Simulation summary

r2SCAN predicts that HfIr₂Pt in P4/mmm, no. 123 has a N(EF) of 0.40 per eV per atom. r2SCAN gives SrIrGa₃ in I4mm, no. 107 a N(EF) of 0.47 per eV per atom. r2SCAN+rVV10 gives ZnScTe in R3̄m, no. 166 a N(EF) of 0.25 per eV per atom. r2SCAN predicts that La₂PtAu₃Sn₄ in P4̄m2, no. 115 has a N(EF) of 0.46 per eV per atom. r2SCAN gives HfCo₅B₂ in Immm, no. 71 a N(EF) of 0.59 per eV per atom. r2SCAN gives MgCu₂In in P6₃/mmc, no. 194 a N(EF) of 0.27 per eV per atom. r2SCAN gives NiRuPt₁₄ in Amm2, no. 38 a N(EF) of 1.33 per eV per atom. r2SCAN predicts that EuPdGe in P2₁/c, no. 14 has a N(EF) of 0.50 per eV per atom.